{"formula": "Ag2 Ga1 Ti3", "sg": "P4/mmm", "xc": "DFT-LDA", "cell volume per atom [Å3/atom]": 15}
{"formula": "Co1 H6 K1 Rb2", "sg": "Fm-3m", "xc": "r2SCAN with spin–orbit coupling", "valence-band split-off energy [eV]": 0.096, "valence-band spin splitting [meV]": 0.00, "linear spin-splitting coefficient for holes [eV Å]": 0.00, "SOC-induced conduction-band spin splitting [meV]": 0.00, "conduction-band spin-splitting coefficient α [eV Å]": 0.00}
{"formula": "Au1 Ga1 Sc1", "sg": "P31m", "case": "lithium on the gold site (Li_Au) (next to 6 Ga and 3 Sc), substitution level 1/9", "xc": "r²SCAN", "energy of substitution [eV]": 1.0}
{"formula": "Ba2 Ga2 Mg1", "sg": "C2/m", "xc": "r²SCAN", "resistivity–mean free path product along the worst axis [×10⁻¹⁶ Ω m²]": 47.9}
{"formula": "Al1 Ru6 Si1", "sg": "P4/mmm", "xc": "PET-OMat-S (machine-learned potential)", "elastic constant C44 [GPa]": 68.03, "VRH Poisson's ratio": 0.403, "polycrystalline P-wave velocity [km s⁻¹]": 5.446, "speed of sound (shear waves, polycrystal) [km s⁻¹]": 2.196, "Debye temperature from elastic constants [K]": 308.7}
{"formula": "PdIn6", "sg": "P4/mmm", "xc": "LDA+SOC", "formation energy [eV/atom]": -0.1}
{"formula": "Br1 I1 Pb1", "sg": "R-3m", "case": "pressure: 3 GPa", "xc": "HISS", "computed electronic band gap [eV]": 2.8}
{"formula": "Pmmn RuB2(110) on Aem2 Bi2TeO5(100)", "xc": "r2SCAN+rVV10", "remark": "this method failed a lab check: work of separation", "separation work [J m-2]": 1.48}
{"formula": "Na2WO4", "sg": "Fd-3m", "xc": "r²SCAN", "average self-force constant of Na [N/m]": 58, "average self-force constant of W [N/m]": 1056, "average self-force constant of O [N/m]": 272}
{"formula": "ordered Mg0.25Cd0.25Zn0.25Hg0.25Te", "sg": "Pmm2", "case": "uniaxial strain ∥ [010]: +1%", "xc": "r²SCAN", "cell volume per atom [Å3/atom]": 33}
{"formula": "Ir1 S4 Ta1", "sg": "Pmn21", "xc": "r2SCAN+rVV10", "dNN(Ta–S) [angstrom]": 2.33, "dNN(Ir–S) [angstrom]": 2.37}
{"formula": "Hf5Al11", "sg": "P4mm", "xc": "r²SCAN", "Hf 5d PDOS at EF (states/eV/Hf atom)": 0.59, "Al 3p PDOS at EF (states/eV/Al atom)": 0.13}
{"formula": "Li2PtH6", "sg": "Fm-3m", "case": "interstitial Pt", "xc": "r2SCAN with HSE06 band edges", "remark": "further charges may be stable", "no. of unpaired e⁻ (charge +4)": 0.00, "no. of unpaired e⁻ (charge +3)": 1, "no. of unpaired e⁻ (charge +2)": 0.00, "no. of unpaired e⁻ (charge +1)": 1, "no. of unpaired e⁻ (charge 0)": 0.00, "no. of unpaired e⁻ (charge -1)": 1}
{"formula": "Fe1 O4 Ta1", "sg": "Pbcn", "case": "temperature: 300 K", "xc": "r2SCAN+U", "cubic anharmonic force as a percentage of the harmonic force at classical thermal displacements": 14, "four-phonon percentage of the total scattering rate of heat-carrying phonons": 4, "tunnelling contribution as a percentage of thermal conductivity": 9}
{"formula": "Mg1 O4 Pd1 Zn1", "sg": "Imma", "xc": "r²SCAN", "energy above the convex hull [meV/atom]": 0.0, "E_coh [eV/atom]": 4.25, "density [g/cm3]": 5.71}
{"formula": "K2CdZr3S8", "sg": "R3m", "xc": "HSE", "computed direct band gap [eV]": 2.20, "computed E_gap with SO coupling [eV]": 1.99}
{"formula": "Er4Ir7Ga6", "sg": "Im-3m", "case": "(100) surface", "xc": "r²SCAN", "surface formation energy [J m-2]": 1.9}
{"formula": "InRh5S8", "sg": "F-43m", "case": "at 600 K", "xc": "r²SCAN", "cubic anharmonic force as a percentage of the harmonic force at classical thermal displacements": 24, "four-phonon percentage of the total scattering rate of heat-carrying phonons": 5, "tunnelling contribution as a percentage of thermal conductivity": 12}
{"formula": "C1 Cr2", "sg": "P-3m1", "xc": "r²SCAN", "compression modulus [GPa]": 148}
{"formula": "Nb7 O9 Sr1", "sg": "P4/mmm", "xc": "r²SCAN", "principal component of the electric field gradient at the strontium site [×10²¹ V/m²]": 0.44, "EFG asymmetry parameter η at the Sr site": 0.00, "Sr quadrupolar coupling constant CQ (absolute value) [MHz]": 3.26, "highest Sr NQR frequency [MHz]": 0.543}
{"formula": "Al1 La1 O6 Sc1 Y1", "sg": "R3", "case": "uniaxial strain ∥ [11-20]: -0.5%", "xc": "DFT-LDA", "remark": "doubtful", "direction-averaged hole mass mh (harmonic mean) [m_e]": 1.800}
{"formula": "Cd1 Nd1 Ni4", "sg": "F-43m", "xc": "r²SCAN", "reflectance at 450 nm [%]": 46, "reflectance at 550 nm [%]": 59, "reflectance at 633 nm [%]": 65, "reflectance at 650 nm [%]": 65}
{"formula": "ordered MgTe0.75S0.25", "sg": "Pmm2", "xc": "HSE", "computed electronic band gap [eV]": 2.6}
{"formula": "Ge1 Se1", "sg": "R-3m", "case": "isolated sheet, 2-layer stack", "xc": "r2SCAN+rVV10", "cleavage energy Ecl [J m-2]": 0.3}